First-principles data

Compound & Space group & Functional & Result \\
\hline
Fe2Rh3Pt2 & Cmmm, No. 65 & r²SCAN & cell volume (14 atoms) 196.8 Å³ \\
Ba5As3H & P63/mcm, No. 193 & r2SCAN+rVV10 & unit cell volume (18 atoms) 576.7 Å³; volume per atom 32.04 Å³ \\
CoPd3Pt2 & P-62m, No. 189 & r²SCAN & volume of the unit cell (6 atoms) 87.66 Å³ \\
BaPb2O2Te & P21/m, No. 11 & r2SCAN+rVV10 & volume of the unit cell 314.6 Å³; number of formula units Z 2; volume per atom 26.22 Å³ \\
KIr(PO4)2 & C2/m, No. 12 & r²SCAN & unit cell volume (24 atoms) 331.0 Å³; volume per atom 13.79 Å³ \\
Y3Ag2PdSi2Ge & Amm2, No. 38 & PBEsol & unit cell volume 344.9 Å³; number of formula units Z 2; volume per atom 19.16 Å³ \\
PbIr4Te3 & P63/mmc, No. 194 & r²SCAN & unit cell volume 326.4 Å³; number of formula units Z 2 \\
Cs2KMoF6 & Fm-3m & PBEsol & cell volume (40 atoms) 766.4 Å³ \\
IrNi8 & I4/mmm & r²SCAN & volume of the conventional unit cell 198.9 Å³; number of formula units Z 2 \\
MnGa3O6 & P-1, No. 2 & HSE06 & volume of the unit cell 216.8 Å³; number of formula units Z 2; volume per atom 10.84 Å³ \\
CdZnTe2 & P3m1, No. 156 & r²SCAN & volume of the unit cell 127.3 Å³; number of atoms in the cell 4 \\
Rh2PdSi3 & Pnma, No. 62 & r²SCAN & unit cell volume (24 atoms) 338.2 Å³ \\